DFT results

orthorhombic Ni3V2B2 [No. 65]
functional: r2SCAN meta-GGA
3d-projected local density of states at the Fermi level per eV per vanadium atom: 1.19
3d-projected local density of states at the Fermi level per eV per nickel atom: 0.84
2p-projected local density of states at the Fermi level per eV per boron atom: 0.084